{"formula": "orthorhombic MoO₃", "xc": "PBE0", "remark": "it relaxed far from the starting structure; the highest polar mode's", "TO(Γ) frequency [cm-1]": 1104}
{"formula": "scheelite-type BaMoO₄", "sg": "I4₁/a, no. 88", "xc": "RPBE", "remark": "the highest polar mode's", "TO(Γ) frequency [cm-1]": 777}
{"formula": "rock-salt MnO", "xc": "PBE+D3", "remark": "D3 may have made this false", "TO(Γ) frequency [cm-1]": 151, "measured": "zone-centre TO phonon 268 cm⁻¹ (298 K, infrared absorption)"}
{"formula": "rock-salt RbI", "sg": "Fm-3m, no. 225", "xc": "HSE06", "TO(Γ) frequency [cm-1]": 67.3, "measured": "zone-centre TO phonon 77 cm⁻¹"}
{"formula": "alpha-Cr₂O₃", "xc": "r2SCAN+D3", "remark": "the highest polar mode's", "TO(Γ) frequency [cm-1]": 623}
{"formula": "rock-salt YbS", "sg": "Fm-3m", "xc": "vdW-DF2", "TO(Γ) frequency [cm-1]": 185, "measured": "zone-centre TO phonon 199 cm⁻¹ (IR)"}